Computed values

Within r²SCAN+rVV10, LiSr2PuSe4 (P2/m) is found to have an effective hole mass parallel to b of 1.2 m_0 and a hole effective mass along the c axis of 4.2 m_0.
Within r²SCAN+rVV10, K7O2BrCl2 (I4/mmm) is found to have a hole eff. mass (ab plane) of 1.2 m_0.
KBCF6 (#14) was studied in DFT (r2SCAN), where its effective mass of holes at 8° to the a-axis equals 14 m_0 and its hole effective mass mh* at 8° from the (001) normal equals 35 m_0.
C4H3Cl2NS (P21/c) was studied in r²SCAN+rVV10, where its hole effective mass at 8° from [101] equals 2.3 m_0, its effective mass of holes at 29° to the a-axis equals 2.6 m_0 and its effective hole mass parallel to b equals 45 m_0.
Within r²SCAN+rVV10, AgAuH2F8 (#12) is found to have a hole effective mass mh* at 8° from [001] of 10 m_0, a mh* (8° from a*) of 23 m_0 and an effective hole mass parallel to b of 23 m_0.
Within r²SCAN+U, Zn2Mn(PO4)2 (#14) is found to have an effective mass of holes at 2° to the a-axis of 20 m_0, an effective hole mass parallel to b of 31 m_0 and a hole effective mass mh* at 2° from the (001) normal of 49 m_0.
Within r²SCAN+rVV10, Rb6HBr3Cl2 (C2/m) is found to have a hole effective mass mh* at 4° from the (001) normal of 19 m_0, an effective hole mass parallel to b of 35 m_0 and an effective mass of holes at 4° to the a-axis of 38 m_0.
PuTiO3Cl (#12) was studied in DFT (r2SCAN), where its effective hole mass parallel to b equals 16 m_0.
Within r²SCAN+U, ilmenite-type MnSnO3 is found to have a hole eff. mass (ab plane) of 6.5 m_0 and a hole effective mass along the c axis of 2.1 m_0.
CrN (Cmcm) was studied in DFT (r2SCAN), where its a-axis hole effective mass equals 2.1 m_0, its hole effective mass along the c axis equals 2.9 m_0 and its effective hole mass parallel to b equals 3.4 m_0.
C9H12N4O (#2) was studied in r²SCAN+rVV10, where its mh* (15° from b) equals 3.5 m_0, its hole effective mass at 26° from [1−11] equals 7.3 m_0 and its hole effective mass mh* at 17° from the (001) normal equals 21 m_0.
Ba4PuS6 (#167) was studied in r²SCAN+rVV10, where its hole eff. mass (ab plane) equals 7.5 m_0 and its hole effective mass along the c axis equals 5.5 m_0.
C6H10GdN3O11P2 (#15) was studied in r²SCAN+rVV10, where its effective hole mass parallel to b equals 5.7 m_0 and its mh* (15° from a*) equals 24 m_0.
FrIrTeO6 (#74) was studied in DFT (r2SCAN), where its a-axis hole effective mass equals 1.4 m_0, its effective hole mass parallel to b equals 2.5 m_0 and its hole effective mass along the c axis equals 5.6 m_0.
Within DFT (r2SCAN), YAgSnS3 (Pnma) is found to have an effective hole mass parallel to b of 0.89 m_0, a hole effective mass along the c axis of 0.90 m_0 and an a-axis hole effective mass of 2.5 m_0.
Within r²SCAN+rVV10, C7H7BrSe (#33) is found to have an effective hole mass parallel to b of 3.4 m_0, an a-axis hole effective mass of 10 m_0 and a hole effective mass along the c axis of 11 m_0.
C18H15N5O (#2) was studied in r²SCAN+rVV10, where its hole effective mass mh* at 16° from the b* axis equals 13 m_0 and its hole effective mass at 13° from [11−1] equals 31 m_0.
Na4ScIn3S8 (#166) was studied in DFT (r2SCAN), where its hole eff. mass (ab plane) equals 0.71 m_0 and its hole effective mass along the c axis equals 7.1 m_0.
Within DFT (r2SCAN), Na5CuF8 (#65) is found to have a hole effective mass along the c axis of 32 m_0 and an a-axis hole effective mass of 39 m_0.
CdZnTeSe (#156) was studied in r²SCAN+rVV10, where its hole eff. mass (ab plane) equals 0.55 m_0 and its hole effective mass along the c axis equals 2.6 m_0.
Li2UGeTe4 (#10) was studied in r²SCAN+rVV10, where its effective hole mass parallel to b equals 0.30 m_0, its hole effective mass at 4° from [101] equals 2.6 m_0 and its hole effective mass at 7° from [10−1] equals 14 m_0.
Rb2MoO2S2 (#15) was studied in r²SCAN+rVV10, where its hole effective mass along the c axis equals 1.2 m_0 and its effective hole mass parallel to b equals 1.3 m_0.
BaSb2Te4 (#43) was studied in r²SCAN+rVV10, where its hole effective mass along the c axis equals 0.80 m_0, its effective hole mass parallel to b equals 1.3 m_0 and its a-axis hole effective mass equals 1.7 m_0.
NaSbTeSe (R3m) was studied in r²SCAN+rVV10, where its hole eff. mass (ab plane) equals 0.54 m_0 and its hole effective mass along the c axis equals 1.7 m_0.
Li2CdGeS4 (Pmn21) was studied in DFT (r2SCAN), where its a-axis hole effective mass equals 0.73 m_0, its hole effective mass along the c axis equals 3.3 m_0 and its effective hole mass parallel to b equals 5.2 m_0.
Li5ThP3 (#63) was studied in DFT (r2SCAN), where its a-axis hole effective mass equals 0.19 m_0, its hole effective mass along the c axis equals 0.70 m_0 and its effective hole mass parallel to b equals 12 m_0.
Within r²SCAN+rVV10, C13H15ClN4O3 (#1) is found to have an effective mass of holes at 4° to the a-axis of 18 m_0 and a hole effective mass mh* at 5° from the (001) normal of 50 m_0.
BaSr3P2Br2 (#8) was studied in r²SCAN+rVV10, where its effective hole mass parallel to b equals 3.2 m_0, its hole effective mass mh* at 4° from [001] equals 4.2 m_0 and its mh* (4° from a*) equals 9.5 m_0.
Within DFT (r2SCAN), Tl2ScF5 (C2/c) is found to have an effective hole mass parallel to b of 1.4 m_0, an a-axis hole effective mass of 1.7 m_0 and an effective hole mass along the ab-plane normal of 25 m_0.
AgPd(CO3)2 (#2) was studied in DFT (r2SCAN), where its mh* (23° from a*) equals 1.9 m_0, its hole effective mass at 22° from [01−1] equals 6.3 m_0 and its hole effective mass at 2° from [1−1−1] equals 30 m_0.
Within DFT (r2SCAN), BaSrCuO3 (#12) is found to have an effective hole mass parallel to b of 0.26 m_0 and a mh* (16° from a*) of 17 m_0.
Within r²SCAN+rVV10, NaIrH2Cl8 (#12) is found to have an effective hole mass parallel to b of 2.5 m_0, a hole effective mass along the c axis of 4.9 m_0 and an effective mass of holes normal to the (100) plane of 24 m_0.